Ba3In8Pd3 (Immm, No. 71)
functional: r2SCAN
energy above hull: 45 meV/atom
cohesive energy: 3.29 eV/atom
states at Fermi level: 0.28 per eV per atom
unenhanced Sommerfeld coefficient: 9.2 mJ/(mol K²)
density: 7.26 g/cm³

MgMoRh2 (P4/mmm, No. 123)
functional: r2SCAN
lowest optical phonon at the zone centre (negative if imaginary): 134.8 cm⁻¹
mean linear thermal expansion coefficient at 300 K: 11.68 10⁻⁶/K
mean Grüneisen parameter at 300 K: 2.321
heat capacity at constant pressure at 300 K: 96.16 J/(mol K)
entropy at 298.15 K: 122.00 J/(mol K)

amorphous 70.1ZrO2·29.9La2O3
functional: r2SCAN+rVV10
remark: a learned potential made the glass
vibrational entropy at 300 K: 2.69 k_B per atom
zero-point energy: 59.3 meV/atom

Al2B2CoMn2 (Cmmm, No. 65)
functional: PBEsol+DMFT
electronic heat capacity coefficient γ: 23.058 mJ/(mol K²)

rorisite (calcium fluorochloride) (CaClF)
functional: r2SCAN
isochoric heat capacity (50 K): 12.9 J/(mol K)
isochoric heat capacity (100 K): 38.1 J/(mol K)
isochoric heat capacity (200 K): 60.9 J/(mol K)
isochoric heat capacity (298 K): 68.1 J/(mol K)
isochoric heat capacity (600 K): 72.9 J/(mol K)
isochoric heat capacity (1000 K): 74.1 J/(mol K)

CuPS (Pnma)
functional: r2SCAN
energy above hull: 3 meV/atom
cohesive energy: 3.71 eV/atom
states at Fermi level: 0.04 per eV per atom
unenhanced Sommerfeld coefficient: 0.24 mJ/(mol K²)
density: 4.05 g/cm³

Mg2YZn4 (Immm, No. 71)
functional: r2SCAN
energy above hull: 45 meV/atom
cohesive energy: 2.15 eV/atom
states at Fermi level: 0.45 per eV per atom
unenhanced Sommerfeld coefficient: 7.42 mJ/(mol K²)
density: 4.97 g/cm³

AgCoV4 (P4/mmm, No. 123)
functional: PBEsol+DMFT
electronic heat capacity coefficient γ: 23.310 mJ/(mol K²)

omega-phase zirconium (Zr)
functional: r2SCAN
heat capacity at constant pressure at 300 K: 24.8 J/(mol K)
specific heat at 300 K: 0.272 J/(g K)
electrons part of heat capacity: 0.6 J/(mol K)
lab value: Zr (α, P63/mmc): heat capacity = 25.2 J/(mol K) (300 K)

GeHf4Si (P4/mcc, No. 124)
functional: r2SCAN
energy above hull: 0.0 meV/atom
cohesive energy: 6.42 eV/atom
states at Fermi level: 0.38 per eV per atom
unenhanced Sommerfeld coefficient: 5.34 mJ/(mol K²)
density: 11.95 g/cm³
formation energy with spin-orbit coupling: -0.756 eV/atom

PtSiSb (P21/c)
functional: r2SCAN
vibrational entropy (50 K): 8.1 J/(mol K)
vibrational entropy (100 K): 29.1 J/(mol K)
vibrational entropy (200 K): 65.7 J/(mol K)
vibrational entropy (298 K): 91.8 J/(mol K)
vibrational entropy (600 K): 141.6 J/(mol K)
vibrational entropy (1000 K): 179.1 J/(mol K)

IrO6PdSr (P-31c, No. 163)
functional: r2SCAN
isochoric heat capacity (50 K): 30.6 J/(mol K)
isochoric heat capacity (100 K): 71.1 J/(mol K)
isochoric heat capacity (200 K): 132.3 J/(mol K)
isochoric heat capacity (298 K): 168.3 J/(mol K)
isochoric heat capacity (600 K): 207.0 J/(mol K)
isochoric heat capacity (1000 K): 217.8 J/(mol K)

Nb2Pd3 (I4/mmm, No. 139)
functional: r2SCAN
energy above hull: 76 meV/atom
cohesive energy: 5.35 eV/atom
states at Fermi level: 0.62 per eV per atom
unenhanced Sommerfeld coefficient: 7.30 mJ/(mol K²)
density: 10.56 g/cm³

Cs3H5Mn (I4/mcm, No. 140)
functional: r2SCAN
isochoric heat capacity (50 K): 78.3 J/(mol K)
isochoric heat capacity (100 K): 102.6 J/(mol K)
isochoric heat capacity (200 K): 136.8 J/(mol K)
isochoric heat capacity (298 K): 160.2 J/(mol K)
isochoric heat capacity (600 K): 196.2 J/(mol K)
isochoric heat capacity (1000 K): 212.4 J/(mol K)

CoMn4Ni2Pd (Cmmm, No. 65), at 10 GPa
functional: PBEsol+DMFT
electronic heat capacity coefficient γ: 61.456 mJ/(mol K²)

Cu2RhZn3 (Cmmm, No. 65)
functional: r2SCAN
energy above hull: 47 meV/atom
cohesive energy: 3.17 eV/atom
states at Fermi level: 0.33 per eV per atom
unenhanced Sommerfeld coefficient: 4.68 mJ/(mol K²)
density: 9.21 g/cm³

CuScTiZn (F-43m, No. 216)
functional: r2SCAN
energy above hull: 76 meV/atom
cohesive energy: 3.72 eV/atom
states at Fermi level: 0.55 per eV per atom
unenhanced Sommerfeld coefficient: 5.24 mJ/(mol K²)
density: 5.64 g/cm³

N2SiSnTi4 (P-6m2, No. 187)
functional: PBEsol+DMFT
electronic heat capacity coefficient γ: 12.160 mJ/(mol K²)

antiperovskite tetramanganese nitride (Mn4N)
functional: r2SCAN
vibrational entropy (50 K): 7.0 J/(mol K)
vibrational entropy (100 K): 34.0 J/(mol K)
vibrational entropy (200 K): 87.5 J/(mol K)
vibrational entropy (298 K): 128.0 J/(mol K)
vibrational entropy (600 K): 207.5 J/(mol K)
vibrational entropy (1000 K): 269.5 J/(mol K)

Nb2CuCS2 (P3m1)
functional: PBEsol+DMFT
electronic heat capacity coefficient γ: 3.960 mJ/(mol K²)

molybdenum monoarsenide (MoAs) (P-6m2, No. 187)
functional: PBEsol+DMFT
electronic heat capacity coefficient γ: 2.348 mJ/(mol K²)

CaGa4Sr2 (Immm, No. 71)
functional: r2SCAN
energy above hull: 34 meV/atom
cohesive energy: 2.95 eV/atom
states at Fermi level: 0.55 per eV per atom
unenhanced Sommerfeld coefficient: 9.10 mJ/(mol K²)
density: 4.24 g/cm³

CaCu2O4 (Pmna, No. 53)
functional: r2SCAN
vibrational entropy (50 K): 7.0 J/(mol K)
vibrational entropy (100 K): 29.4 J/(mol K)
vibrational entropy (200 K): 82.6 J/(mol K)
vibrational entropy (298 K): 129.5 J/(mol K)
vibrational entropy (600 K): 233.1 J/(mol K)
vibrational entropy (1000 K): 317.8 J/(mol K)

LiPuSe4U (Imma, No. 74)
functional: r2SCAN+rVV10
energy above hull: 58 meV/atom
cohesive energy: 4.77 eV/atom
states at Fermi level: 0.14 per eV per atom
unenhanced Sommerfeld coefficient: 2.38 mJ/(mol K²)
density: 6.55 g/cm³
formation energy with spin-orbit coupling: -1.600 eV/atom

InRh3Sc2 (P-3m1, No. 164)
functional: r2SCAN
energy above hull: 8 meV/atom
cohesive energy: 5.43 eV/atom
states at Fermi level: 0.19 per eV per atom
unenhanced Sommerfeld coefficient: 2.64 mJ/(mol K²)
density: 8.67 g/cm³

SrLaMg4 (F-43m)
functional: r2SCAN
energy above hull: 17 meV/atom
cohesive energy: 2.21 eV/atom
states at Fermi level: 0.60 per eV per atom
unenhanced Sommerfeld coefficient: 8.52 mJ/(mol K²)
density: 3.01 g/cm³

Sc4C2SbTe (P-6m2)
functional: r2SCAN
energy above hull: 15 meV/atom
cohesive energy: 5.46 eV/atom
states at Fermi level: 0.30 per eV per atom
unenhanced Sommerfeld coefficient: 5.60 mJ/(mol K²)
density: 5.19 g/cm³
formation energy with spin-orbit coupling: -0.937 eV/atom

BaCo2Si (Pmmn, No. 59)
functional: PBEsol+DMFT
electronic heat capacity coefficient γ: 57.80 mJ/(mol K²)

Cu2PdTe6 (P-31m, No. 162), +1.5% biaxial strain in the (0001) plane
functional: PBEsol+DMFT
electronic heat capacity coefficient γ: 10.629 mJ/(mol K²)

CaFe2Si2 (I4/mmm, No. 139)
functional: PBEsol+DMFT
electronic heat capacity coefficient γ: 45.195 mJ/(mol K²)

VRu2Zn (P4/mmm)
functional: r2SCAN
energy above hull: 4 meV/atom
cohesive energy: 4.99 eV/atom
states at Fermi level: 0.68 per eV per atom
unenhanced Sommerfeld coefficient: 6.44 mJ/(mol K²)
density: 9.94 g/cm³

Ir5ZnGa4 (P4/mmm)
functional: r2SCAN
energy above hull: 13 meV/atom
cohesive energy: 5.28 eV/atom
states at Fermi level: 0.15 per eV per atom
unenhanced Sommerfeld coefficient: 3.5 mJ/(mol K²)
density: 15.76 g/cm³
formation energy with spin-orbit coupling: -0.409 eV/atom